Simulation summary

Crystal & Symmetry & Case & Method & Remark & Result \\
\hline
Y$_{2}$CSe & R3m, rhombohedral & - & PET-OMat-S+D3(BJ) (machine-learned potential) & - & Hill shear modulus 62.49 GPa; E$_{VRH}$ 154.7 GPa; c$_{11}$ 182.2 GPa; c$_{12}$ 55.12 GPa; c$_{13}$ 47.86 GPa; c$_{33}$ 222.0 GPa \\
YBaRbCl$_{6}$ & P-31c, trigonal & - & HSE06 hybrid DFT & - & computed lowest direct bandgap 6.72 eV; computed energy gap including spin-orbit interaction 6.64 eV \\
largely disordered IrTi on amorphous HfO2 & - & - & r2SCAN with HSE06 band edges & a learned potential made the glass; doubtful & barrier height Φ$_{Bp}$ 3.964 eV \\
Hg7CdH12 & P-1 & - & r2SCAN meta-GGA & - & DOS at E$_{F}$ with SOC 0.02 per eV per atom \\
Ca3BN3 & P4/mmm & (100) surface, ending in half a plane of Ca2N over CaBN2 & r2SCAN meta-GGA & The ionisation energy lies outside the usual range, so it may be wrong & change in distance of the outermost Ca atoms from the slab midplane on relaxation -0.19 Å; change in distance of the outermost N atoms from the slab midplane on relaxation -0.28 Å \\
magnesite (MgCO3) & R-3c & electrons & HSE06 + spin-orbit coupling & - & S (600 K, doping 1e+18 cm⁻³) -658 μV/K; S (600 K, doping 1e+19 cm⁻³) -460 μV/K; S (600 K, doping 1e+20 cm⁻³) -266 μV/K; S (600 K, doping 1e+21 cm⁻³) -102 μV/K \\
KInVCl6 & P-31c & - & r2SCAN+U+rVV10 & - & highest spin moment in any atom-centred sphere 2.47 μB \\
P4$_{2}$/mnm MoO$_{2}$(100) on a Pnma InSbS$_{3}$(001) substrate & - & - & r2SCAN+rVV10 & this method failed a lab check: work of separation & work of separation 0.21 J/m² \\
Ir$_{2}$CoY$_{8}$ & C2/m, monoclinic & - & r2SCAN meta-GGA & - & interband imaginary permittivity ε″ at 0.5 eV 65; interband imaginary permittivity ε″ at 0.75 eV 40; interband imaginary permittivity ε″ at 1 eV 29; interband imaginary permittivity ε″ at 1.25 eV 24; interband imaginary permittivity ε″ at 1.5 eV 22; interband imaginary permittivity ε″ at 2 eV 16 \\
SnHfO$_{4}$ & Cmmm, orthorhombic & Hf self-interstitial (Hf$_\text{i}$) & r2SCAN with HSE06 band edges & further charges may be stable & zero-phonon energy for hole capture at a centre of charge +2 2.54 eV; mean phonon energy ħω for hole capture at q = +2 65 meV \\
LuSF & R-3m, rhombohedral & for T = 600 K & r2SCAN meta-GGA & - & third- to second-order force ratio F$_{3}$/F$_{2}$ in percent at classical thermal displacements 24; % of heat-carrying phonon scattering from 4ph processes 13; percent of lattice heat conduction due to interband phonon tunneling 9 \\
TiFe$_{2}$O$_{5}$ & Pm, monoclinic & - & r2SCAN+U & - & site magnetic moment (max.) 3.70 μB; magnetization 0.00 T; energy of the lowest non-ferromagnetic order relative to the ferromagnetic state -210 meV per magnetic atom \\
BaKSb & P6$_{3}$/mmc, hexagonal & - & r2SCAN meta-GGA & - & electron effective mass m* 0.32 m_e \\
ordered SnTe$_{0.5}$Se$_{0.5}$ & R-3m, rhombohedral & - & r2SCAN+rVV10 & - & plasmonic FOM (−Re ε/Im ε) at 633 nm 0.20; total solar absorptance of an opaque surface 35 %; visible light transmittance of a 10 nm film 10 %; spectral width of the hyperbolic regime 0.00 eV; mean imaginary part of the interband dielectric function from 800 to 2500 nm 31 \\
HfMn$_{3}$Ba$_{4}$O$_{12}$ & R-3m, rhombohedral & - & r2SCAN+U & without LO-TO splitting & highest optical phonon frequency at Γ 797 cm^-1 \\
olivine-type Al$_{2}$BeO$_{4}$ & - & for T = 300 K & r2SCAN meta-GGA & - & wavenumber below which vibrational modes carry 50% of the heat current 166 cm^-1; wavenumber below which vibrational modes carry 90% of the heat current 323 cm^-1 \\
Al$_{3}$N$_{2}$As & I-4m2, tetragonal & - & DFT (PBEsol) & - & θ$_{D}$ from the mean sound velocity 513.4 K \\
Al$_{4}$BaS$_{7}$ & Pmn2$_{1}$, orthorhombic & Cl replacing S (ClS), Wyckoff 2a (0, 0.86, 0.52), at the chemical potential limit that most favors the defect & r2SCAN with HSE06 band edges & further charges may be stable & formation energy E$_{f}$ of the defect with charge +1 for a Fermi level at the top of the valence band -1.88 eV; formation energy E$_{f}$ of the defect with charge 0 for a Fermi level at the top of the valence band 1.70 eV; formation energy E$_{f}$ of the defect with charge -1 for a Fermi level at the top of the valence band 5.25 eV \\
Fm-3m NaF(100) on a P-3m1 MgAl$_{2}$C$_{2}$(10-11) substrate & - & - & r2SCAN+rVV10 & - & work of separation 1.04 J/m²; smallest cross-interface atomic separation 1.88 Å; interfacial dipole -1.83 eV \\
HfTiRh2 & P4/mmm & - & r2SCAN meta-GGA & - & unscreened Drude plasma frequency ħω_p 5.81 eV; minimum Drude plasma frequency over polarization directions 5.25 eV; energy of the lowest-lying plasmon 12.56 eV; total solar absorptance of an opaque surface 42 %; visible light transmittance of a 10 nm film 28 %; spectral width of the hyperbolic regime 0.00 eV \\
Mg3Ta2Al18 & Fd-3m & - & r2SCAN meta-GGA & - & unscreened Drude plasma frequency ħω_p 2.50 eV; energy of the lowest-lying plasmon 16.29 eV; plasmonic FOM (−Re ε/Im ε) at 633 nm 0.25; total solar absorptance of an opaque surface 31 %; visible light transmittance of a 10 nm film 12 %; mean imaginary part of the interband dielectric function from 800 to 2500 nm 65 \\
CuAuSn8 & C222 & - & v2-sregTM & - & computed E$_{g}$ 0.0 eV \\
C$_{10}$H$_{7}$Br$_{5}$O$_{2}$ & Cc, monoclinic & - & r2SCAN+rVV10 & - & nearest-neighbour C–H distance 1.09 Å; nearest-neighbour C–O distance 1.21 Å; nearest-neighbour spacing d(C–C) 1.40 Å; nearest-neighbour C–Br distance 1.88 Å \\
BiSe$_{2}$ & C2/m, monoclinic & for T = 600 K & r2SCAN+rVV10 & - & intragrain lattice thermal conductivity along a for a grain size of 100 nm 0.49 W/(m·K); intragranular κ$_{lat}$ along the b axis (grain size 100 nm) 1.3 W/(m·K); grain-interior phonon thermal conductivity parallel to c at 100 nm grain size 0.52 W/(m·K) \\
GeSi$_{6}$C & R3m, rhombohedral & at 15 GPa & HSE06 hybrid DFT & - & volume 16 Å^3/atom \\
LaRhTe & P3m1 & - & r2SCAN meta-GGA & - & electronic DOS at the Fermi energy 0.26 per eV per atom \\
PtIr$_{2}$Fe & I-4m2, tetragonal & - & r2SCAN + spin-orbit coupling & - & magneto-crystalline anisotropy energy density K$_{MCA}$ -20.0 MJ/m³; magneto-crystalline anisotropy energy E$_{MCA}$ -7.0 meV per magnetic atom; spin-only magnetisation 0.77 T \\
cubic Mg$_{2}$Ge & - & C replacing Ge (CGe), under the most favorable growth conditions for the defect & r2SCAN with HSE06 band edges & - & formation energy E$_{f}$ of the defect with charge 0 for a Fermi level at the top of the valence band 1.71 eV \\
BaB2Se4 & Cccm & interstitial Se & r2SCAN+rVV10 with HSE06 band edges & - & emission bandwidth at room temperature for electron capture by a center of charge +2 0.44 eV \\
FeRuO4 & I41md & - & r2SCAN+U & - & m$_{e}$* in the ab plane 16 m_e; c-axis electron effective mass 0.89 m_e \\
IrMo$_{2}$Ti$_{8}$ & C2/m, monoclinic & - & r2SCAN meta-GGA & - & shear modulus of elasticity 59.7 GPa; Young's modulus E 158 GPa; Poisson ratio 0.33; calculated density 7.17 g/cm^3; K 151 GPa; A^U 0.07 \\
Sr3NiNb2O9 & P-3m1 & (01-12) surface, ending in half a plane of O over SrNbO, from the bulk band edges & HSE06 hybrid DFT & - & surface electron affinity (EA) 2.2 eV \\